DFT results

## Ga2Mo3Ru3 (R3m), +2% biaxial strain in the (0001) plane
r2SCAN results
ε_⊥ (normal to the (0001) plane): -1.664 %

## AlCo5 (P-62m), -2% biaxial strain in the (0001) plane
PBEsol results
ε_⊥ (normal to the (0001) plane): 1.223 %

## CoRuSi3V (R3m), +1% biaxial strain in the (0001) plane
r2SCAN results
ε_⊥ (normal to the (0001) plane): -0.846 %

## Ta4V6GeSi (P-3m1), +2% biaxial strain in the (0001) plane
r2SCAN results
ε_⊥ (normal to the (0001) plane): -1.802 %